Computed values

At the HSE06 hybrid DFT level, a Nb_Ti center in Ag2TiF6 (P4_2/mnm, tetragonal) (remark: further charges may be stable) shows a transition level above valence band (+1/0) of 2.48 eV and a transition level below conduction band (+1/0) of 1.74 eV.
At the r2SCAN with HSE06 band edges level, a Be_B center in AgHg2BS4 (Pmn2_1, orthorhombic) shows a transition level above valence band (+1/-1) of 0.40 eV and a transition level below conduction band (+1/-1) of 1.24 eV.
According to HSE06 hybrid DFT, N on O's site next to a vacancy of O in cubic Y2O3 (Ia-3) has a transition level above valence band (0/-1) of 4.55 eV, a transition level below conduction band (0/-1) of 1.11 eV, a transition level above valence band (-1/-2) of 5.61 eV and a transition level below conduction band (-1/-2) of 0.05 eV.
At the HSE06 hybrid DFT level, a P_Si center in SiSe2 (I4/mcm, tetragonal) shows a transition level above valence band (+1/0) of 1.26 eV, a transition level below conduction band (+1/0) of 1.24 eV, a transition level above valence band (0/-1) of 1.75 eV and a transition level below conduction band (0/-1) of 0.76 eV.
According to r2SCAN with HSE06 band edges, a F_i center in Ba2Mg3F10 (C2/m, monoclinic) has a transition level above valence band (+1/0) of 1.25 eV, a transition level below conduction band (+1/0) of 8.23 eV, a transition level above valence band (0/-1) of 2.06 eV and a transition level below conduction band (0/-1) of 7.42 eV.
According to HSE06 hybrid DFT, a V_Se center in In2Se2S (I4_1md, tetragonal) (remark: further charges may be stable) has a transition level above valence band (+2/0) of 0.84 eV, a transition level below conduction band (+2/0) of 1.51 eV, a transition level above valence band (0/-2) of 2.16 eV and a transition level below conduction band (0/-2) of 0.19 eV.
According to HSE06 hybrid DFT, interstitial H in PtO2N2 (R-3m) has a transition level above valence band (+1/0) of 2.15 eV, a transition level below conduction band (+1/0) of 1.20 eV, a transition level above valence band (0/-1) of 2.52 eV and a transition level below conduction band (0/-1) of 0.83 eV.
At the HSE06 hybrid DFT level, a K_Si center in 3C-SiC shows a transition level above valence band (+1/0) of 1.40 eV, a transition level below conduction band (+1/0) of 0.82 eV, a transition level above valence band (0/-1) of 1.92 eV and a transition level below conduction band (0/-1) of 0.31 eV.
According to r2SCAN with HSE06 band edges, interstitial Ge in CdGeN2 (I-42d) (remark: further charges may be stable) has a transition level above valence band (+4/+3) of 0.88 eV, a transition level below conduction band (+4/+3) of 1.14 eV, a transition level above valence band (+3/+2) of 1.01 eV, a transition level below conduction band (+3/+2) of 1.01 eV, a transition level above valence band (+2/+1) of 1.96 eV and a transition level below conduction band (+2/+1) of 0.06 eV.
At the HSE06 hybrid DFT level, the Be_Ga-Be_Ga associate in alpha-GaN shows a transition level above valence band (-1/-2) of 1.24 eV and a transition level below conduction band (-1/-2) of 1.96 eV.
According to r2SCAN+rVV10 with HSE06 band edges, a H_i center in ordered ZnTe0.75Se0.25 (P-43m, cubic) has a transition level above valence band (+1/-1) of 1.16 eV and a transition level below conduction band (+1/-1) of 0.93 eV.
At the r2SCAN with HSE06 band edges level, a V_Ge center in Mg2SnGeN4 (Pmn2_1, orthorhombic) shows a transition level above valence band (+4/+3) of 0.08 eV, a transition level below conduction band (+4/+3) of 2.65 eV, a transition level above valence band (+3/+2) of 0.37 eV, a transition level below conduction band (+3/+2) of 2.36 eV, a transition level above valence band (+2/+1) of 1.42 eV and a transition level below conduction band (+2/+1) of 1.31 eV.
At the r2SCAN with HSE06 band edges level, a V_F center in PdF4 (Fdd2, orthorhombic) (site multiplicity 16, Wyckoff letter b, coordinates 0.11, 0.09, 0.78) shows a transition level above valence band (0/-1) of 2.71 eV and a transition level below conduction band (0/-1) of 0.27 eV.
At the r2SCAN meta-GGA level, the Ge_Si-Ge_Si associate in β-Si3N4 (P6_3/m, hexagonal) (remark: Ge_Si–Ge_Si(-4) has rearranged away from the named sites; Ge_Si–Ge_Si(-4) may not be converged; some electrons of Ge_Si–Ge_Si(-4) may be the host's own) shows a transition level above valence band (-2/-4) of 4.83 eV.
According to HSE06 hybrid DFT, In on Sn's site next to K on Sn's site in alpha-SnO (P4/nmm) has a transition level above valence band (0/-2) of 0.14 eV and a transition level below conduction band (0/-2) of 0.48 eV.
According to r2SCAN with HSE06 band edges, a Zr_Zn center in ZnInGaO4 (R3m, rhombohedral) (remark: further charges may be stable) has a transition level above valence band (+2/+1) of 2.90 eV, a transition level below conduction band (+2/+1) of 0.11 eV and a transition level below conduction band (+1/0) of 0.03 eV.
According to r2SCAN with HSE06 band edges, a Sc_Mg center in MgSeO3 (Pnma, orthorhombic) has a transition level above valence band (+1/-1) of 3.44 eV and a transition level below conduction band (+1/-1) of 2.18 eV.
At the DD-RSH-CAM level, a F_S center in argyrodite Ag7PS6 (site multiplicity 12, Wyckoff letter b, coordinates 0.11, 0.62, 0.12) shows a transition level above valence band (+1/-1) of 1.86 eV and a transition level below conduction band (+1/-1) of 0.42 eV.
At the DD-RSH-CAM level, a Sn antisite on the Tb site in CuS7SnTb3 (No. 173) (remark: further charges may be stable; 4f levels left out) shows a transition level above valence band (+1/-1) of 0.93 eV and a transition level below conduction band (+1/-1) of 2.03 eV.
At the HSE06 hybrid DFT level, Si on Al's site next to a vacancy of N in wurtzite AlN (P63mc) shows a transition level above valence band (-1/-3) of 5.18 eV and a transition level below conduction band (-1/-3) of 0.42 eV.
According to r2SCAN+rVV10 with HSE06 band edges, a Se_Zn center in ordered Cd0.75Zn0.25Se (P-43m, cubic) (remark: further charges may be stable) has a transition level above valence band (+2/+1) of 0.19 eV, a transition level below conduction band (+2/+1) of 1.51 eV, a transition level above valence band (+1/0) of 0.48 eV, a transition level below conduction band (+1/0) of 1.22 eV, a transition level above valence band (0/-2) of 1.55 eV and a transition level below conduction band (0/-2) of 0.15 eV.
According to r2SCAN with HSE06 band edges, a Li_Zn center in defect chalcopyrite ZnAl2Se4 (remark: further charges may be stable) has a transition level above valence band (0/-1) of 0.76 eV and a transition level below conduction band (0/-1) of 2.54 eV.
At the HSE06 hybrid DFT level, a V_O center in Rb2WO4 (C2/m, monoclinic) (Wyckoff position 4i (0.17, 0, 0.63)) shows a transition level above valence band (+2/0) of 3.11 eV and a transition level below conduction band (+2/0) of 3.07 eV.
According to r2SCAN with HSE06 band edges, a H_i center in Sr2BiScO6 (P2_1/c, monoclinic) (remark: further charges may be stable) has a transition level above valence band (+1/-1) of 2.93 eV and a transition level below conduction band (+1/-1) of 0.78 eV.